formula & symmetry & system & functional & result \\
\hline
ordered LaSe0.5S0.5 & R-3m, rhombohedral & - & r2SCAN+rVV10 & electrons per atom (filled shells, La 5d) 2.1; electrons per atom (filled shells, La 4f) 0.2; band centre from the Fermi level (filled shells, La 4f) -2.38 eV; electrons per atom (filled shells, Se 4p) 4.5; band centre from the Fermi level (filled shells, Se 4p) -4.28 eV; electrons per atom (filled shells, S 3p) 4.4 \\
La4YSn3 & I4/mcm, tetragonal & 119Sn Mössbauer parameters & DFT-r2SCAN & mean isomer shift against CaSnO3 or SnO2 1.83 mm/s \\